With r2SCAN+rVV10, we obtain for Np3LiRb4S8 in R-3m, #166 a first-neighbor distance r(Np–S) of 2.73 Å, a first-neighbor distance r(Li–S) of 2.82 Å and a first-neighbor distance r(Rb–S) of 3.27 Å.

Calculations on NiMgF4 in Cmmm, #65 with r2SCAN+U yield a first-neighbor distance r(Mg–F) of 1.98 Å and a first-neighbor distance r(Ni–F) of 2.00 Å.

Calculations on rock-salt NbC in Fm-3m, #225 with DFT (r2SCAN) yield a first-neighbor distance r(Nb–C) of 2.24 Å.

Calculations on ThBC in P4_122, #91 with DFT (r2SCAN) yield a first-neighbor distance r(B–C) of 1.50 Å and a first-neighbor distance r(Th–C) of 2.48 Å.

Calculations on CePbTlCl6 in P-31c, #163 with r2SCAN+U yield a first-neighbor distance r(Ce–Cl) of 2.78 Å, a first-neighbor distance r(Pb–Cl) of 2.90 Å and a first-neighbor distance r(Tl–Cl) of 3.23 Å.

With r2SCAN+rVV10, we obtain for Y3InO in P-1 a first-neighbor distance r(Y–O) of 2.17 Å and a shortest In–In distance of 2.95 Å.

Calculations on V in Pmma, #51 with DFT (r2SCAN) yield a shortest V–V distance of 2.45 Å.

Calculations on FeTi4P6O24 in P-1, #2 with r2SCAN+U yield a first-neighbor distance r(P–O) of 1.51 Å, a first-neighbor distance r(Ti–O) of 1.86 Å and a first-neighbor distance r(Fe–O) of 2.16 Å.

With DFT (r2SCAN), we obtain for Y5PdS4 in C2/m a first-neighbor distance r(Y–S) of 2.75 Å and a first-neighbor distance r(Y–Pd) of 2.79 Å.

With DFT (r2SCAN), we obtain for La3Rh4Zn4 in Immm a first-neighbor distance r(Rh–Zn) of 2.58 Å and a first-neighbor distance r(La–Rh) of 2.98 Å.

Calculations on MnCr3 in P4/mmm, #123 with DFT (r2SCAN) yield a shortest Cr–Cr distance of 2.60 Å and a first-neighbor distance r(Cr–Mn) of 2.60 Å.

With DFT (r2SCAN), we obtain for RhFe5 in Cmmm, #65 a shortest Fe–Fe distance of 2.49 Å and a first-neighbor distance r(Fe–Rh) of 2.52 Å.

With DFT (r2SCAN), we obtain for beta-Li3PO4 in Pmn2_1, #31 a first-neighbor distance r(P–O) of 1.54 Å and a first-neighbor distance r(Li–O) of 1.91 Å.

With DFT (r2SCAN), we obtain for Zn8Ag3Ca3 in Immm, #71 a shortest Zn–Zn distance of 2.56 Å, a first-neighbor distance r(Ag–Zn) of 2.65 Å and a first-neighbor distance r(Ca–Zn) of 3.06 Å.

Calculations on C12H8Cu2N4S3 in P2/c, #13 with r2SCAN+rVV10 yield a first-neighbor distance r(C–H) of 1.08 Å, a first-neighbor distance r(C–N) of 1.17 Å, a shortest C–C distance of 1.38 Å, a first-neighbor distance r(C–S) of 1.64 Å and a first-neighbor distance r(Cu–N) of 1.89 Å.

Calculations on AlNi4La2Si in P-3m1, #164 with DFT (r2SCAN) yield a first-neighbor distance r(Ni–Si) of 2.40 Å, a first-neighbor distance r(Ni–Al) of 2.41 Å and a first-neighbor distance r(La–Ni) of 2.87 Å.

Calculations on NbLa2CaO6 in R-3, #148 with DFT (r2SCAN) yield a first-neighbor distance r(Nb–O) of 2.05 Å, a first-neighbor distance r(Ca–O) of 2.30 Å and a first-neighbor distance r(La–O) of 2.37 Å.

Calculations on Co2SrO4 in Pmmn, #59 with r2SCAN+U yield a first-neighbor distance r(Co–O) of 1.89 Å and a first-neighbor distance r(Sr–O) of 2.38 Å.

Calculations on Ta3SnTe6 in P6_3/mcm, #193 with r2SCAN+rVV10 yield a first-neighbor distance r(Ta–Te) of 2.78 Å and a first-neighbor distance r(Sn–Te) of 3.10 Å.

Calculations on Mg3InSn in P21/m with DFT (r2SCAN) yield a first-neighbor distance r(Mg–In) of 2.94 Å and a first-neighbor distance r(Mg–Sn) of 2.96 Å.

With r2SCAN+rVV10, we obtain for K3ClF2 in Immm, #71 a first-neighbor distance r(K–F) of 2.52 Å and a first-neighbor distance r(K–Cl) of 3.27 Å.

With DFT (r2SCAN), we obtain for Ba2SrGe2 in P4/mbm a shortest Ge–Ge distance of 2.54 Å, a first-neighbor distance r(Sr–Ge) of 3.40 Å and a first-neighbor distance r(Ba–Ge) of 3.48 Å.

Calculations on TbNaSe2 in R-3m, #166 with r2SCAN+rVV10 yield a first-neighbor distance r(Tb–Se) of 2.87 Å and a first-neighbor distance r(Na–Se) of 3.00 Å.

With DFT (r2SCAN), we obtain for ZnCuPdCa in R3m, #160 a first-neighbor distance r(Cu–Zn) of 2.51 Å, a first-neighbor distance r(Pd–Zn) of 2.53 Å and a first-neighbor distance r(Ca–Cu) of 2.85 Å.